Calculated properties

We ran r²SCAN on Tl₄GeO₄ (I4₁/a) and found that its electron effective mass for density of states calculations is 0.76 mₑ, its effective electron mass mn* in the direction of lowest mass is 0.47 mₑ, its electron effective mass in the heaviest direction is 0.49 mₑ, its vertical energy gap from the conduction band edge to the next band up is 0.07 eV, its hole density-of-states effective mass is 1.99 mₑ and its hole effective mass in the lightest direction is 1.22 mₑ.

When delafossite-type CuTaN₂ is calculated with r2SCAN+rVV10, the electron effective mass for density of states calculations is 1.44 mₑ, the effective electron mass mn* in the direction of lowest mass is 0.37 mₑ, the electron effective mass in the heaviest direction is 0.47 mₑ, the vertical energy gap from the conduction band edge to the next band up is 2.84 eV, the hole density-of-states effective mass is 0.63 mₑ and the hole effective mass in the lightest direction is 0.34 mₑ.

We ran r2SCAN+rVV10 on In₂GaSbSe₃ (P3m1) and found that its electron effective mass for density of states calculations is 0.10 mₑ, its effective electron mass mn* in the direction of lowest mass is 0.09 mₑ, its electron effective mass in the heaviest direction is 0.13 mₑ, its vertical energy gap from the conduction band edge to the next band up is 0.55 eV, its hole density-of-states effective mass is 0.77 mₑ and its hole effective mass in the lightest direction is 0.24 mₑ.

When Li₄FeSb₂ (P4/nmm) is calculated with r²SCAN, the electron effective mass for density of states calculations is 1.74 mₑ, the effective electron mass mn* in the direction of lowest mass is 0.76 mₑ, the vertical energy gap from the conduction band edge to the next band up is 0.58 eV, the hole density-of-states effective mass is 3.45 mₑ, the hole effective mass in the lightest direction is 0.75 mₑ and the hole effective mass in the heaviest direction is 8.58 mₑ.